Simulation summary

crystalline TiZrC$_{2}$ in contact with amorphous HfSiO$_{4}$, interfacial oxygen 7 nm⁻²
functional: r2SCAN meta-GGA
remark: a learned potential made the glass
vacuum work function of the electrode cleaved from the insulator: 4.687 eV

cubic Y$_{3}$Sb$_{5}$O$_{12}$ (No. 217)
functional: HSE06 hybrid DFT
formation energy per atom: -2.3 eV per atom

orthorhombic VNaRb$_{2}$S$_{4}$ (No. 70)
functional: r2SCAN+rVV10
hole effective mass along b: 2.2 mₑ
hole eff. mass (a direction): 2.8 mₑ
m*$_{h}$,∥c: 26 mₑ

orthorhombic BeHg$_{2}$Te$_{3}$ (100) (No. 36)
functional: r2SCAN meta-GGA
VBM depth below vacuum: 5.2 eV

rhombohedral MnO$_{2}$ (No. 166)
functional: r2SCAN+U+rVV10
300 K effective density of valence-band states N$_{V}$: 4.8e+20 cm^-3
E(VB) − E(VB−1) in the spin channel of the valence-band maximum: 0.44 eV
energy separation between the spin-up and spin-down valence-band maxima: 0.16 eV

trigonal Cu$_{7}$Si$_{2}$ (No. 164)
functional: r2SCAN meta-GGA
R(450 nm): 51 %
R(550 nm): 41 %
R(633 nm): 44 %
R(650 nm): 51 %

hexagonal GaK$_{3}$Cs$_{6}$Sb$_{4}$ (No. 194)
functional: r2SCAN+rVV10
n(Cs 5p) per atom summed over filled states: 6.0
Cs 5p-band center vs. VBM (occupied states): -9.85 eV
n(K 3p) per atom summed over filled states: 6.0
K 3p-band center vs. VBM (occupied states): -14.76 eV
n(Ga 4s) per atom summed over filled states: 1.2
Ga 4s-band center vs. VBM (occupied states): -6.06 eV

monoclinic ReSrO$_{4}$F (No. 12)
functional: r2SCAN meta-GGA
hole effective mass at 4° from the c axis: 34 mₑ

Ba4BiPO (I4mm)
functional: HSE06+SOC
intrinsic thermopower at 600 K with a scattering rate proportional to the density of states: -156 uV/K
intrinsic thermopower at 900 K with a scattering rate proportional to the density of states: -126 uV/K

monoclinic LaBa$_{2}$SbO$_{6}$ (No. 12)
functional: SG4
calculated electronic band gap: 4.1 eV

tetragonal CaYIr4Ge4 (#123)
functional: r2SCAN meta-GGA
average Bader volume of Ca: 13.2 Å^3
average Bader volume of Y: 15.2 Å^3
average Bader volume of Ir: 21.2 Å^3
average Bader volume of Ge: 16.0 Å^3

rhombohedral NaInS$_{2}$(10$\bar{1}$1)/monoclinic Y$_{2}$Si$_{2}$O$_{7}$(110) heterostructure
functional: r2SCAN+rVV10 with HSE06 band edges
VBO (NaInS$_{2}$ relative to Y$_{2}$Si$_{2}$O$_{7}$): 1.38 eV
CBO (NaInS$_{2}$ relative to Y$_{2}$Si$_{2}$O$_{7}$): -2.43 eV